Simulation summary

1. orthorhombic CdSiSe2S in C2221: an independent-particle absorption spectrum (r2SCAN, shifted to HSE06's gap) Δn(589 nm) 0.050, n(589 nm) 2.47, calculated optical absorption edge minus bandgap 0.17 eV
2. tetragonal ScSbTe in P4/nmm, nonmagnetic calculation: DFT (r2SCAN) heat of formation -1.0 eV/atom